Calculated properties

compound  space group  system  functional  result
Mg2C3  Pnnm  holes  r2SCAN + SOC  maximum PF/τ at 300 K 13 ×10¹⁰ W/(m K² s); maximum PF/τ at 600 K 36 ×10¹⁰ W/(m K² s); maximum PF/τ at 900 K 62 ×10¹⁰ W/(m K² s)
Ho2O2(CN2)  P-3m1, no. 164  electron carriers  r2SCAN + SOC  maximum PF/τ at 300 K 5.2 ×10¹⁰ W/(m K² s); maximum PF/τ at 600 K 17 ×10¹⁰ W/(m K² s); maximum PF/τ at 900 K 31 ×10¹⁰ W/(m K² s)
YNbRh2Sb2  Pmn21  holes  HSE06 + SOC  maximum PF/τ at 300 K with a Seebeck coefficient of at least 100 μV/K in magnitude 5.6 ×10¹⁰ W/(m K² s)
ZnBeTe2  I-42d  electrons  r2SCAN + SOC  maximum PF/τ at 300 K with a Seebeck coefficient of at least 100 μV/K in magnitude 7.3 ×10¹⁰ W/(m K² s)